Simulation summary

DFT (r2SCAN) run on V6FeRu (Cmmm) finished: ε_2^inter(0.5 eV) = 103, ε_2^inter(0.75 eV) = 67, ε_2^inter(1 eV) = 55, ε_2^inter(1.25 eV) = 47, ε_2^inter(1.5 eV) = 42, ε_2^inter(2 eV) = 32
hybrid DFT (HSE06) run on ZrTe3 (P21/m) finished: density of states N(E) averaged over approximately E_F ± 0.2 eV = 0.229 states/eV per atom
DFT (r2SCAN) run on Sr2Ni12P7 (P-6) finished: mean Sr Bader volume = 15.1 Å^3, mean Ni Bader volume = 10.9 Å^3, mean P Bader volume = 15.1 Å^3
DFT (PBEsol) run on NaCuSe (Cmme), +2% biaxial strain in the (001) plane, other dimensions held finished: median ħω of optical transitions = 4.550 eV, strain energy per atom = 3.556 meV atom⁻¹, mean biaxial stress (tension positive) = 1.227 GPa
DFT (r2SCAN) run on CaFeGe (P4/nmm) finished: mean net atomic charge of Ca from Bader analysis = 1.34 e, mean net atomic charge of Fe from Bader analysis = 0.13 e, mean net atomic charge of Ge from Bader analysis = -1.48 e
r²SCAN + SOC run on SrAu2O4 (I41/a) finished: thermopower S (undoped, a direction, 900 K) = -515 μV K⁻¹, intrinsic S_cc(900 K) = -70 μV K⁻¹
DFT (r2SCAN) run on HfTiAl (P63/mmc), (10-12) surface finished: surface energy σ = 2.03 J m-2
DFT (r2SCAN) run on Nb3GeC (Cmcm) finished: elastic modulus c11 = 348 GPa, elastic modulus c12 = 169 GPa, elastic modulus c13 = 149 GPa, elastic modulus c22 = 279 GPa, elastic modulus c23 = 160 GPa, elastic modulus c33 = 416 GPa
DFT (r2SCAN) run on Mn4Pd2Cu2N (I4/mmm) finished: largest atom-resolved magnetic moment = 3.51 μB, magnetic polarization J = 0.06 T, magnitude of the spin polarisation of the Fermi-level density of states = 4 %, energy of the lowest non-ferromagnetic order relative to the ferromagnetic state = -118 meV per magnetic atom
DFT (LDA) run on ZrPt3Al2 (P63/mmc), Ni substituting for Al, 1 in 12 finished: density of states N(E) averaged over approximately E_F ± 0.4 eV = 0.422 states/eV per atom
DD-RSH-CAM run on SrAl2O4 (P21), Li-on-Sr substitution, site 2a: 0.2 0 0.03 (remark: further charges may be stable) finished: (−1/0) thermodynamic transition level above the valence band edge = 2.51 eV, (−1/0) thermodynamic transition level below the conduction band edge = 5.78 eV
HSE06 + SOC run on LaSeF (P-6m2), holes finished: Seebeck coefficient S at T = 600 K and doping concentration 1e+18 cm⁻³ = 608 μV K⁻¹, Seebeck coefficient S at T = 600 K and doping concentration 1e+19 cm⁻³ = 412 μV K⁻¹, Seebeck coefficient S at T = 600 K and doping concentration 1e+20 cm⁻³ = 230 μV K⁻¹, Seebeck coefficient S at T = 600 K and doping concentration 1e+21 cm⁻³ = 89 μV K⁻¹
DFT (r2SCAN) run on MgHfCoRh (F-43m) finished: Co-projected spin moment magnitude from a calculation with spin-orbit coupling = 1.15 μB
DFT (r2SCAN) run on Sc(SO4)(OH) (C2/c) finished: mean net atomic charge of Sc from Bader analysis = 2.22 e, mean net atomic charge of H from Bader analysis = 0.61 e, mean net atomic charge of S from Bader analysis = 4.15 e, mean net atomic charge of O from Bader analysis = -1.40 e
DFT (r2SCAN) run on MgZnRhO4 (Imma) finished: closest Zn–O contact distance = 1.93 Å, closest Rh–O contact distance = 1.97 Å, closest Mg–O contact distance = 2.05 Å
DFT (r2SCAN) run on Ca2Ag2Ge (C2/c) finished: main component V_zz of the EFG tensor at Ge = -3.44 ×10²¹ V/m², Ge quadrupolar asymmetry parameter η_Q = 0.29, absolute value of the nuclear quadrupole coupling constant of germanium = 16.3 MHz, highest ν_NQR(Ge) = 2.70 MHz
r²SCAN+rVV10 run on ZrSnS2Se2 (P-3m1), Sb substituting for Sn, 1 in 4 (remark: doubtful: it includes the strain energy of another functional's geometry) finished: substitution energy = 1.15 eV
hybrid DFT (HSE06) run on Ca2VWO6 (P21/c) finished: magnitude of the largest V magnetic moment within atomic spheres = 2.03 μB
DFT (r2SCAN) run on CrRh6Ga5 (Cmmm) finished: V/N = 13.6 Å3/atom
r²SCAN+U run on Tl3CeBr6 (P21/c) finished: Tl 6s orbital occupancy per atom = 2.0, barycentre of the filled part of the Tl 6s band referenced to the valence band edge E_v = -4.19 eV, Tl 6p orbital occupancy per atom = 0.7, Ce 5d orbital occupancy per atom = 1.6, Ce 4f orbital occupancy per atom = 1.2, barycentre of the filled part of the Ce 4f band referenced to the valence band edge E_v = -0.12 eV
PET-OMAD-S+D3(BJ) (machine-learned potential) run on HRhS2 (Pmn21), -1% biaxial strain in the (010) plane (remark: without LO-TO splitting) finished: highest optical phonon frequency at Γ = 2454 cm^-1
hybrid DFT (HSE06) run on ordered PtSn0.5Ge0.5O (Pc), 2:2 superlattice finished: formation energy from the elements = -0.77 eV atom⁻¹
r²SCAN+U run on Sr2MnSbO6 (I4/m) finished: magnetic moment per atom = 0.40 Bohr magnetons per atom
r²SCAN+rVV10 run on Bi2MgSe4 (R-3m) finished: F_vib including zero-point energy at 50 K = 21 meV atom⁻¹, F_vib including zero-point energy at 100 K = 15 meV atom⁻¹, F_vib including zero-point energy at 200 K = -12 meV atom⁻¹, F_vib including zero-point energy at 298 K = -50 meV atom⁻¹, F_vib including zero-point energy at 600 K = -211 meV atom⁻¹, F_vib including zero-point energy at 1000 K = -484 meV atom⁻¹